r2SCAN+rVV10 predicts that monoclinic SiAs in C2/m (at 300 K) has a force from third-order IFCs as % of that from second-order IFCs at classical thermal displacements of 14, a 4ph percentage of the scattering rate of heat-carrying modes of 7 and a percentage contribution of tunneling to thermal conductivity of 0.00.
r²SCAN predicts that gudmundite (FeSbS) (at 300 K) has a force from third-order IFCs as % of that from second-order IFCs at classical thermal displacements of 13, a 4ph percentage of the scattering rate of heat-carrying modes of 2 and a percentage contribution of tunneling to thermal conductivity of 1.
r2SCAN+U predicts that Sr3CaMnO6 in R-3c (at 300 K) has a force from third-order IFCs as % of that from second-order IFCs at classical thermal displacements of 13, a 4ph percentage of the scattering rate of heat-carrying modes of 5 and a percentage contribution of tunneling to thermal conductivity of 7.
r2SCAN+rVV10 predicts that MgGa2S4 in R-3m (at 600 K) has a force from third-order IFCs as % of that from second-order IFCs at classical thermal displacements of 25, a 4ph percentage of the scattering rate of heat-carrying modes of 16 and a percentage contribution of tunneling to thermal conductivity of 3.
r²SCAN predicts that Gd3RuO7 in Cmc21 (at 300 K) has a force from third-order IFCs as % of that from second-order IFCs at classical thermal displacements of 15, a 4ph percentage of the scattering rate of heat-carrying modes of 19 and a percentage contribution of tunneling to thermal conductivity of 25.
r²SCAN gives AgGaGeO4 in I-4 (at 600 K) a force from third-order IFCs as % of that from second-order IFCs at classical thermal displacements of 24, a 4ph percentage of the scattering rate of heat-carrying modes of 30 and a percentage contribution of tunneling to thermal conductivity of 27.
r2SCAN+rVV10 predicts that SrCaMgAs2 in Cmc21 (at 300 K) has a force from third-order IFCs as % of that from second-order IFCs at classical thermal displacements of 17, a 4ph percentage of the scattering rate of heat-carrying modes of 8 and a percentage contribution of tunneling to thermal conductivity of 5.
r²SCAN predicts that YNbN2 in P63/mmc (at 600 K) has a force from third-order IFCs as % of that from second-order IFCs at classical thermal displacements of 14, a 4ph percentage of the scattering rate of heat-carrying modes of 17 and a percentage contribution of tunneling to thermal conductivity of 0.00.
r2SCAN+rVV10 predicts that GaAl2Sb3 in Cc (at 600 K) has a force from third-order IFCs as % of that from second-order IFCs at classical thermal displacements of 24 and a 4ph percentage of the scattering rate of heat-carrying modes of 29.
r2SCAN+U gives Bi12FeO20 in I222 (at 300 K) a force from third-order IFCs as % of that from second-order IFCs at classical thermal displacements of 16, a 4ph percentage of the scattering rate of heat-carrying modes of 25 and a percentage contribution of tunneling to thermal conductivity of 64.
r2SCAN+rVV10 gives ordered Ba0.5Ca0.5Te in R-3m (at 600 K) a force from third-order IFCs as % of that from second-order IFCs at classical thermal displacements of 29, a 4ph percentage of the scattering rate of heat-carrying modes of 18 and a percentage contribution of tunneling to thermal conductivity of 5.
r2SCAN+U predicts that Cs2CoO3 in Cmce (at 300 K) has a force from third-order IFCs as % of that from second-order IFCs at classical thermal displacements of 24, a 4ph percentage of the scattering rate of heat-carrying modes of 16 and a percentage contribution of tunneling to thermal conductivity of 14.
r²SCAN predicts that Li2CdZrF8 in I-4 (at 300 K) has a force from third-order IFCs as % of that from second-order IFCs at classical thermal displacements of 19, a 4ph percentage of the scattering rate of heat-carrying modes of 9 and a percentage contribution of tunneling to thermal conductivity of 18.
r2SCAN+rVV10 gives MgGaAlTe2Se2 in C2 (at 600 K) a force from third-order IFCs as % of that from second-order IFCs at classical thermal displacements of 26, a 4ph percentage of the scattering rate of heat-carrying modes of 15 and a percentage contribution of tunneling to thermal conductivity of 3.
r2SCAN+rVV10 predicts that Ag2InAlSe4 in I-4 (at 300 K) has a force from third-order IFCs as % of that from second-order IFCs at classical thermal displacements of 22, a 4ph percentage of the scattering rate of heat-carrying modes of 38 and a percentage contribution of tunneling to thermal conductivity of 24.
r²SCAN predicts that KSmF4 in Pnma (at 600 K) has a force from third-order IFCs as % of that from second-order IFCs at classical thermal displacements of 27, a 4ph percentage of the scattering rate of heat-carrying modes of 12 and a percentage contribution of tunneling to thermal conductivity of 29.
r2SCAN+U+rVV10 gives Mg3CoCl8 in R-3m (at 300 K) a force from third-order IFCs as % of that from second-order IFCs at classical thermal displacements of 21, a 4ph percentage of the scattering rate of heat-carrying modes of 7 and a percentage contribution of tunneling to thermal conductivity of 7.
r2SCAN+rVV10 predicts that MgHg2Te3 in Cmc21 (at 300 K) has a force from third-order IFCs as % of that from second-order IFCs at classical thermal displacements of 28, a 4ph percentage of the scattering rate of heat-carrying modes of 39 and a percentage contribution of tunneling to thermal conductivity of 23.
r²SCAN gives magnesite (MgCO3) in R-3c (at 600 K) a force from third-order IFCs as % of that from second-order IFCs at classical thermal displacements of 18, a 4ph percentage of the scattering rate of heat-carrying modes of 21 and a percentage contribution of tunneling to thermal conductivity of 8.
r²SCAN predicts that MgSc2O4 in Fd-3m (at 300 K) has a force from third-order IFCs as % of that from second-order IFCs at classical thermal displacements of 14, a 4ph percentage of the scattering rate of heat-carrying modes of 3 and a percentage contribution of tunneling to thermal conductivity of 3.
r²SCAN gives Lu4Zr3O12 in P-1 (at 600 K) a force from third-order IFCs as % of that from second-order IFCs at classical thermal displacements of 19, a 4ph percentage of the scattering rate of heat-carrying modes of 13 and a percentage contribution of tunneling to thermal conductivity of 27.
r²SCAN predicts that Co2AlSi2 in P-3m1 (at 300 K) has a force from third-order IFCs as % of that from second-order IFCs at classical thermal displacements of 15, a 4ph percentage of the scattering rate of heat-carrying modes of 4 and a percentage contribution of tunneling to thermal conductivity of 1.
r2SCAN+rVV10 gives ordered Sr0.2Ca0.8Te in I4/mmm (at 300 K) a force from third-order IFCs as % of that from second-order IFCs at classical thermal displacements of 20, a 4ph percentage of the scattering rate of heat-carrying modes of 11 and a percentage contribution of tunneling to thermal conductivity of 2.
r²SCAN predicts that Zn2Sn2AsP3 in C2 (at 600 K) has a force from third-order IFCs as % of that from second-order IFCs at classical thermal displacements of 24, a 4ph percentage of the scattering rate of heat-carrying modes of 18 and a percentage contribution of tunneling to thermal conductivity of 1.
r²SCAN gives AgTa3O8 in Ibam (at 300 K) a force from third-order IFCs as % of that from second-order IFCs at classical thermal displacements of 12, a 4ph percentage of the scattering rate of heat-carrying modes of 13 and a percentage contribution of tunneling to thermal conductivity of 26.
r²SCAN predicts that Ca2Hf3S8 in C2/m (at 300 K) has a force from third-order IFCs as % of that from second-order IFCs at classical thermal displacements of 18, a 4ph percentage of the scattering rate of heat-carrying modes of 6 and a percentage contribution of tunneling to thermal conductivity of 5.
r²SCAN predicts that Na4Ga3Si3O12Br sodalite (at 600 K) has a force from third-order IFCs as % of that from second-order IFCs at classical thermal displacements of 22, a 4ph percentage of the scattering rate of heat-carrying modes of 25 and a percentage contribution of tunneling to thermal conductivity of 33.
r²SCAN predicts that calcium ferrite-type SrIn2O4 (at 600 K) has a force from third-order IFCs as % of that from second-order IFCs at classical thermal displacements of 23, a 4ph percentage of the scattering rate of heat-carrying modes of 8 and a percentage contribution of tunneling to thermal conductivity of 17.
r2SCAN+rVV10 predicts that Ba3Sb2 in P-3m1 (at 600 K) has a force from third-order IFCs as % of that from second-order IFCs at classical thermal displacements of 28, a 4ph percentage of the scattering rate of heat-carrying modes of 20 and a percentage contribution of tunneling to thermal conductivity of 18.
r²SCAN predicts that Hf2ZrPt4Sb4 in I-42m (at 600 K) has a force from third-order IFCs as % of that from second-order IFCs at classical thermal displacements of 21, a 4ph percentage of the scattering rate of heat-carrying modes of 6 and a percentage contribution of tunneling to thermal conductivity of 3.
r²SCAN predicts that Ca3IrN3 in Cmcm (at 300 K) has a force from third-order IFCs as % of that from second-order IFCs at classical thermal displacements of 18, a 4ph percentage of the scattering rate of heat-carrying modes of 5 and a percentage contribution of tunneling to thermal conductivity of 4.